Calculated properties

## Y4S3O4 (space group Amm2)
DFT (r2SCAN) results
unit-cell volume: 371.8 Å³
number of atoms in the cell: 22

## CoPt2IrTe6 (space group P2/m)
r²SCAN+rVV10 results
unit-cell volume (Z = 8): 1870 Å³

## InScN2 (space group R3m)
PET-OMat-S (machine-learned potential) results
volume of the conventional unit cell (hexagonal axes): 184.3 Å³
number of formula units Z: 3
volume per atom: 15.36 Å³

## GaScBN3 (space group P3m1)
DFT (PBEsol) results
unit-cell volume: 62.67 Å³
number of atoms in the cell: 6

## Tl2Ga2S2TeSe (space group Pm)
DFT (PBEsol) results
conventional cell volume: 196.7 Å³
number of atoms in the cell: 8

## In2Se3S2 (space group Cm)
hybrid DFT (HSE06) results
cell volume V (14 atoms): 375.4 Å³

## KAgPtF6 (space group P312)
rev-vdW-DF2 results
volume of the unit cell (9 atoms): 159.8 Å³

## Ho2PoS2 (space group Immm)
r²SCAN+rVV10 results
unit cell volume: 300.6 Å³
number of atoms in the cell: 10

## TaCo (space group Cmcm)
DFT (r2SCAN) results
volume of the unit cell (Z = 4): 112.6 Å³

## NbCo2As3 (space group Pnma)
r²SCAN+rVV10 results
cell volume V (Z = 4): 353.0 Å³
volume per atom: 14.71 Å³

## CoPd2 (space group Cmcm)
hybrid DFT (HSE06) results
conventional cell volume (Z = 4): 173.9 Å³

## Ca2SO (space group Pmma)
DFT (PBEsol) results
cell volume (8 atoms): 142.5 Å³

## Rh2Al2Si (space group P-3m1)
DFT (PBEsol) results
unit-cell volume (5 atoms): 73.45 Å³

## Ta2O5 (space group Cmcm)
PBE+D3(BJ) results
cell volume (Z = 4): 397.3 Å³
volume per atom: 14.19 Å³

## ScC2 (space group P6/mmm)
DFT (r2SCAN) results
unit-cell volume (3 atoms): 25.07 Å³
volume per atom: 8.355 Å³

## Ta2FeSi2 (space group P4/mbm)
PET-OMat-S (machine-learned potential) results
volume of the unit cell (10 atoms): 143.0 Å³